DFT results

formula & symmetry & functional & remark & result \\
\hline
PbCO3 & Pmmn & MACE-MPA-0 (machine-learned potential) & - & volume of the conventional unit cell (Z = 2) 132.7 Å³ \\
rhombohedral Ta$_2$AsTe$_2$ & No. 166 & r2SCAN+rVV10 & - & volume of the conventional unit cell (hexagonal axes, 30 atoms) 693.9 Å³ \\
Pb5Se4Te & I4/mmm & PET-OMat-S (machine-learned potential) & - & volume of the conventional unit cell 623.8 Å³; number of atoms in the cell 20; volume per atom 31.19 Å³ \\
monoclinic Sn$_2$In$_2$Cu & No. 15 & PBEsol & - & volume of the conventional unit cell 457.3 Å³; number of atoms in the cell 20 \\
hexagonal Co$_3$Sc$_2$Si & No. 194 & r2SCAN & - & volume of the conventional unit cell (Z = 2) 166.1 Å³ \\
tetragonal copper monobromide (CuBr) & No. 87 & rev-vdW-DF2 & - & volume of the conventional unit cell 442.1 Å³; number of atoms in the cell 16 \\
Sr2ZrTiN4 & P4mm & r2SCAN & - & volume of the conventional unit cell 126.2 Å³; number of atoms in the cell 8 \\
tetragonal AlAgMgCaS$_4$ & No. 82 & PET-OMAD-S+D3(BJ) (machine-learned potential) & - & volume of the conventional unit cell 360.5 Å³; number of formula units Z 2; volume per atom 22.53 Å³ \\
cubic NbV$_4$Ti & No. 216 & OFR2 & - & volume of the conventional unit cell 352.2 Å³; number of atoms in the cell 24; volume per atom 14.68 Å³ \\
tetragonal Zr$_3$Lu & No. 123 & HSE06 & - & volume of the conventional unit cell 100.3 Å³; number of atoms in the cell 4 \\
Ca2TiMnO6 & Fm-3m & SevenNet-l3i5 (machine-learned potential) & not the ground state & volume of the conventional unit cell (Z = 4) 451.0 Å³ \\
KTa2RuTe3 & P21/m & vdW-DF3-opt2 & - & volume of the conventional unit cell (Z = 2) 369.3 Å³ \\
IrO2 & P42/mnm & r2SCAN+rVV10 & - & volume of the conventional unit cell 63.18 Å³; number of atoms in the cell 6; volume per atom 10.53 Å³ \\
tetragonal ScCaBa$_2$Sb$_2$ & No. 115 & PBEsol & - & volume of the conventional unit cell 201.2 Å³; number of atoms in the cell 6; volume per atom 33.54 Å³ \\
PtRh2Zn & Cmmm & HSE12 & - & volume of the conventional unit cell (Z = 2) 111.1 Å³ \\
cubic Au$_5$Sc & No. 216 & PBEsol & - & volume of the conventional unit cell 439.4 Å³; number of atoms in the cell 24 \\